First-principles data

When C$_{16}$H$_{10}$Cu$_3$N$_7$S$_3$ (P1, #1) is calculated with HSE06, the calculated minimum vertical gap between the valence and conduction bands is 2.46 eV and the calculated fundamental gap including spin–orbit effects is 2.41 eV.